First-principles data

Compound	Symmetry	System	Functional	Remark	Result
Mg2GeSe4	Pnma	interstitial H, in the growth that favours it most	r2SCAN with HSE06 band edges	-	defect formation energy of the +1 charge state for E$_F$ at the valence band edge 0.24 eV; defect formation energy of the 0 charge state for E$_F$ at the valence band edge 2.21 eV; defect formation energy of the -1 charge state for E$_F$ at the valence band edge 3.71 eV
quartz-type BAsO$_4$	-	C substituting for O, 6c site (0.13, 0.72, 0.29), most favorable growth conditions for this defect	r2SCAN with HSE06 band edges	further charges may be stable	defect formation energy of the +2 charge state for E$_F$ at the valence band edge 1.40 eV; defect formation energy of the +1 charge state for E$_F$ at the valence band edge 4.32 eV; defect formation energy of the 0 charge state for E$_F$ at the valence band edge 6.73 eV; defect formation energy of the -1 charge state for E$_F$ at the valence band edge 11.20 eV; defect formation energy of the -2 charge state for E$_F$ at the valence band edge 16.32 eV
marcasite-type RuTe2	Pnnm	As on Te's site, in the growth that favours it most	r2SCAN with HSE06 band edges	further charges may be stable	defect formation energy of the -1 charge state for E$_F$ at the valence band edge 1.03 eV
ScAlN$_2$	Pmc2$_1$, no. 26	antisite Al on the N sublattice, Wyckoff 2a (0, 0.18, 0.56), at the chemical potential limit that most favors the defect	r2SCAN with HSE06 band edges	further charges may be stable	defect formation energy of the -2 charge state for E$_F$ at the valence band edge 11.72 eV
Al$_2$SiTe	I$\bar{4}$2d, no. 122	Ti substituting for Al, Δμ at the growth limit of lowest defect ΔH$_f$	r2SCAN+rVV10 with HSE06 band edges	-	defect formation energy of the +1 charge state for E$_F$ at the valence band edge 2.12 eV; defect formation energy of the 0 charge state for E$_F$ at the valence band edge 2.75 eV; defect formation energy of the -1 charge state for E$_F$ at the valence band edge 4.02 eV
SrAgAsO$_4$	Cmcm, no. 63	Cd substituting for Ag, at the chemical potentials of the host's decomposition phases	r2SCAN with HSE06 band edges	-	defect formation energy of the +1 charge state for E$_F$ at the valence band edge -0.72 eV; defect formation energy of the -1 charge state for E$_F$ at the valence band edge 5.25 eV
LaInS3	Pnma	La vacancy, in the growth that favours it most	r2SCAN with HSE06 band edges	further charges may be stable	defect formation energy of the +1 charge state for E$_F$ at the valence band edge 1.30 eV; defect formation energy of the -1 charge state for E$_F$ at the valence band edge 1.82 eV; defect formation energy of the -3 charge state for E$_F$ at the valence band edge 3.90 eV
Ba$_2$In$_5$P$_5$	Pnma, no. 62	N substituting for P, 4c site (0.38, 0.25, 0.51), most favorable growth conditions for this defect	r2SCAN+rVV10 with HSE06 band edges	-	defect formation energy of the 0 charge state for E$_F$ at the valence band edge 1.83 eV
luzonite-type InGa$_3$As$_4$	-	Mg substituting for In, Δμ at the growth limit of lowest defect ΔH$_f$	r2SCAN+rVV10 with HSE06 band edges	-	defect formation energy of the 0 charge state for E$_F$ at the valence band edge 0.90 eV; defect formation energy of the -1 charge state for E$_F$ at the valence band edge 0.93 eV
SrSiN$_2$	P2$_1$/c, no. 14	native Sr interstitial, Δμ at the growth limit of lowest defect ΔH$_f$	r2SCAN with HSE06 band edges	further charges may be stable	defect formation energy of the +2 charge state for E$_F$ at the valence band edge 0.77 eV; defect formation energy of the +1 charge state for E$_F$ at the valence band edge 3.84 eV; defect formation energy of the 0 charge state for E$_F$ at the valence band edge 7.49 eV
Zn$_4$SeS$_3$	P$\bar{4}$3m, no. 215	N substituting for S, Δμ at the growth limit of lowest defect ΔH$_f$	r2SCAN with HSE06 band edges	-	defect formation energy of the +2 charge state for E$_F$ at the valence band edge 3.15 eV; defect formation energy of the +1 charge state for E$_F$ at the valence band edge 3.03 eV; defect formation energy of the 0 charge state for E$_F$ at the valence band edge 2.78 eV; defect formation energy of the -1 charge state for E$_F$ at the valence band edge 3.08 eV
AgZn$_2$InTe$_4$	I$\bar{4}$2m, no. 121	Zn vacancy, Δμ at the growth limit of lowest defect ΔH$_f$	r2SCAN+rVV10 with HSE06 band edges	-	defect formation energy of the +2 charge state for E$_F$ at the valence band edge 2.38 eV; defect formation energy of the +1 charge state for E$_F$ at the valence band edge 2.15 eV; defect formation energy of the 0 charge state for E$_F$ at the valence band edge 1.61 eV; defect formation energy of the -1 charge state for E$_F$ at the valence band edge 1.73 eV; defect formation energy of the -2 charge state for E$_F$ at the valence band edge 2.01 eV
MgZn$_3$Se$_4$	I$\bar{4}$2m, no. 121	interstitial H atom, Δμ at the growth limit of lowest defect ΔH$_f$	r2SCAN with HSE06 band edges	-	defect formation energy of the +1 charge state for E$_F$ at the valence band edge 0.61 eV; defect formation energy of the -1 charge state for E$_F$ at the valence band edge 4.00 eV
CaGe(BO3)2	R-3	Be on B's site, in the growth that favours it most	r2SCAN with HSE06 band edges	further charges may be stable	defect formation energy of the +2 charge state for E$_F$ at the valence band edge 1.17 eV; defect formation energy of the +1 charge state for E$_F$ at the valence band edge 1.83 eV; defect formation energy of the 0 charge state for E$_F$ at the valence band edge 2.30 eV; defect formation energy of the -1 charge state for E$_F$ at the valence band edge 4.33 eV
CsHoZnTe$_3$	Cmcm, no. 63	Zr substituting for Ho, Δμ at the growth limit of lowest defect ΔH$_f$	r2SCAN+rVV10 with HSE06 band edges	-	defect formation energy of the +1 charge state for E$_F$ at the valence band edge -0.77 eV; defect formation energy of the 0 charge state for E$_F$ at the valence band edge 0.40 eV; defect formation energy of the -1 charge state for E$_F$ at the valence band edge 2.27 eV
half-Heusler ScNiBi	F$\bar{4}$3m, no. 216	interstitial H atom, Δμ at the growth limit of lowest defect ΔH$_f$	r2SCAN with HSE06 band edges	further charges may be stable	defect formation energy of the +1 charge state for E$_F$ at the valence band edge 1.47 eV; defect formation energy of the -1 charge state for E$_F$ at the valence band edge 1.88 eV
Cd$_3$BeSe$_4$	P$\bar{4}$3m, no. 215	Al substituting for Be, Δμ at the growth limit of lowest defect ΔH$_f$	r2SCAN+rVV10 with HSE06 band edges	-	defect formation energy of the +1 charge state for E$_F$ at the valence band edge -1.72 eV; defect formation energy of the 0 charge state for E$_F$ at the valence band edge 0.38 eV
Sc$_3$GaTe$_6$	Cmc2$_1$, no. 36	Sc vacancy, 8b site (0.18, 0.4, 0.11), under growth conditions most favorable to the defect	r2SCAN+rVV10 with HSE06 band edges	-	defect formation energy of the +1 charge state for E$_F$ at the valence band edge 0.72 eV; defect formation energy of the 0 charge state for E$_F$ at the valence band edge 1.14 eV; defect formation energy of the -1 charge state for E$_F$ at the valence band edge 1.22 eV; defect formation energy of the -2 charge state for E$_F$ at the valence band edge 1.83 eV; defect formation energy of the -3 charge state for E$_F$ at the valence band edge 2.16 eV
Ga4Sb3As	P-43m	interstitial H, in the growth that favours it most	r2SCAN+rVV10 with HSE06 band edges	further charges may be stable	defect formation energy of the +1 charge state for E$_F$ at the valence band edge 1.58 eV; defect formation energy of the -1 charge state for E$_F$ at the valence band edge 2.49 eV
Hg$_4$BeSe$_5$	I$\bar{4}$, no. 82	native Hg interstitial, Δμ at the growth limit of lowest defect ΔH$_f$	r2SCAN+rVV10 with HSE06 band edges	further charges may be stable	defect formation energy of the +2 charge state for E$_F$ at the valence band edge 0.36 eV; defect formation energy of the +1 charge state for E$_F$ at the valence band edge 0.97 eV; defect formation energy of the 0 charge state for E$_F$ at the valence band edge 1.59 eV
SrSi$_7$P$_{10}$	P1, no. 1	C substituting for P, Wyckoff 1a (0.35, 0.43, 0.25), at the chemical potential limit that most favors the defect	r2SCAN with HSE06 band edges	-	defect formation energy of the 0 charge state for E$_F$ at the valence band edge 1.99 eV; defect formation energy of the -1 charge state for E$_F$ at the valence band edge 2.21 eV
monoclinic ZnP$_2$	-	C substituting for P, 4e position (0.08, 0.74, 0.89), grown under conditions most conducive to this defect	r2SCAN with HSE06 band edges	-	defect formation energy of the 0 charge state for E$_F$ at the valence band edge 2.01 eV; defect formation energy of the -1 charge state for E$_F$ at the valence band edge 2.26 eV
CaGeO$_3$ garnet	-	Ge vacancy, 4b site (0, 0.25, 0.62), under growth conditions most favorable to the defect	r2SCAN with HSE06 band edges	-	defect formation energy of the +2 charge state for E$_F$ at the valence band edge 2.38 eV; defect formation energy of the +1 charge state for E$_F$ at the valence band edge 3.82 eV; defect formation energy of the 0 charge state for E$_F$ at the valence band edge 5.49 eV; defect formation energy of the -1 charge state for E$_F$ at the valence band edge 7.70 eV; defect formation energy of the -3 charge state for E$_F$ at the valence band edge 12.11 eV; defect formation energy of the -4 charge state for E$_F$ at the valence band edge 15.26 eV
Pb$_2$(SO$_4$)F$_2$	C2/c, no. 15	F vacancy, Δμ at the growth limit of lowest defect ΔH$_f$	r2SCAN with HSE06 band edges	further charges may be stable	defect formation energy of the +1 charge state for E$_F$ at the valence band edge -1.72 eV; defect formation energy of the 0 charge state for E$_F$ at the valence band edge 1.71 eV; defect formation energy of the -1 charge state for E$_F$ at the valence band edge 4.93 eV
BaSb2O6	P-31m	Si on Sb's site, in the growth that favours it most	r2SCAN with HSE06 band edges	further charges may be stable	defect formation energy of the 0 charge state for E$_F$ at the valence band edge 2.45 eV; defect formation energy of the -1 charge state for E$_F$ at the valence band edge 4.72 eV
Na$_2$Ta$_4$O$_{11}$	R$\bar{3}$c, no. 167	antisite Na on the Ta sublattice, 6b site (0, 0, 0), under growth conditions most favorable to the defect	r2SCAN with HSE06 band edges	further charges may be stable	defect formation energy of the 0 charge state for E$_F$ at the valence band edge 6.56 eV; defect formation energy of the -1 charge state for E$_F$ at the valence band edge 8.21 eV; defect formation energy of the -2 charge state for E$_F$ at the valence band edge 10.81 eV; defect formation energy of the -3 charge state for E$_F$ at the valence band edge 12.03 eV; defect formation energy of the -4 charge state for E$_F$ at the valence band edge 13.35 eV
Cd$_3$SiO$_5$	P4/nmm, no. 129	Cl substituting for O, 2c site (0.25, 0.25, 0.89), most favorable growth conditions for this defect	r2SCAN with HSE06 band edges	further charges may be stable; Its formation energy is below zero at every Fermi level, so either the crystal takes up this defect in bulk, or a competing phase that would limit it isn't listed	defect formation energy of the +1 charge state for E$_F$ at the valence band edge -2.43 eV
YMgInS$_4$	Imma, no. 74	Tb substituting for Y, Δμ at the growth limit of lowest defect ΔH$_f$	r2SCAN with HSE06 band edges	-	defect formation energy of the +1 charge state for E$_F$ at the valence band edge -0.03 eV; defect formation energy of the 0 charge state for E$_F$ at the valence band edge 0.07 eV
GaAl$_2$N$_3$	Cm, no. 8	antisite Ga on the Al sublattice, Wyckoff 2a (0.39, 0, 0.28), at the chemical potential limit that most favors the defect	r2SCAN with HSE06 band edges	-	defect formation energy of the 0 charge state for E$_F$ at the valence band edge 0.05 eV
zincblende InP	F$\bar{4}$3m, no. 216	B substituting for P, Δμ at the growth limit of lowest defect ΔH$_f$	r2SCAN+rVV10 with HSE06 band edges	further charges may be stable	defect formation energy of the 0 charge state for E$_F$ at the valence band edge 3.52 eV; defect formation energy of the -1 charge state for E$_F$ at the valence band edge 3.63 eV; defect formation energy of the -2 charge state for E$_F$ at the valence band edge 4.40 eV
TaCoSr2O6	No. 225	substitutional F impurity at the O site (FO), at the defect's most favorable μ limit	r2SCAN with HSE06 band edges	-	defect formation energy of the +1 charge state for E$_F$ at the valence band edge -1.43 eV; defect formation energy of the 0 charge state for E$_F$ at the valence band edge 1.42 eV
monoclinic AlNbO4	C2/m	N on O's site, site 4i at 0.27 0 0.17, in the growth that favours it most	r2SCAN with HSE06 band edges	-	defect formation energy of the +2 charge state for E$_F$ at the valence band edge -0.16 eV; defect formation energy of the +1 charge state for E$_F$ at the valence band edge 1.15 eV; defect formation energy of the 0 charge state for E$_F$ at the valence band edge 3.07 eV; defect formation energy of the -1 charge state for E$_F$ at the valence band edge 4.67 eV